Simulation summary

B2 MgLa (space group #221) | PBEsol, quasi-harmonic to first order, at constant pressure | PBEsol specific heat at constant pressure at 300 K: 50.0 J/(mol K)
δ-YH2 (space group Fm-3m) | PBEsol, quasi-harmonic to first order, at constant pressure | PBEsol specific heat at constant pressure at 300 K: 34.5 J/(mol K); vs experiment: heat capacity = 8.243 cal/(mol K) (298 K)
cubic GaLuLa6 (space group #225) | PBEsol, quasi-harmonic to first order, at constant pressure, with the electrons' part, if any | PBEsol specific heat at constant pressure at 300 K: 207.2 J/(mol K)
TaIr (space group P4/mmm) | PBEsol, quasi-harmonic to first order, at constant pressure | PBEsol specific heat at constant pressure at 300 K: 50.0 J/(mol K)
cubic Tl7Tm (space group #225) | PBEsol, quasi-harmonic to first order, at constant pressure | PBEsol specific heat at constant pressure at 300 K: 211.2 J/(mol K)
B1 lanthanum monotelluride (LaTe) | PBEsol, quasi-harmonic to first order, at constant pressure, with the electrons' part, if any | PBEsol specific heat at constant pressure at 300 K: 50.4 J/(mol K)
rhombohedral Ti2CH (space group #166) | PBEsol, quasi-harmonic to first order, at constant pressure | PBEsol specific heat at constant pressure at 300 K: 60.4 J/(mol K)
MgPd6BBi (space group P42/mmc) | PBEsol, quasi-harmonic to first order, at constant pressure, with the electrons' part, if any | PBEsol specific heat at constant pressure at 300 K: 215.1 J/(mol K)